Calculated properties

Q: What does PET-OMat, harmonic, on a structure that the potential relaxed and DFT didn't give for NiSc2Se5 (space group No. 8)?
A: The ω_upper/ω_lower of the lowest phonon gap (MLIP, 1 if none) is 1, the ZPE (MLIP) is 29.1 meV per atom and the vibrational contribution to the entropy at T = 298 K (ML potential) is 280.8 J/(mol K).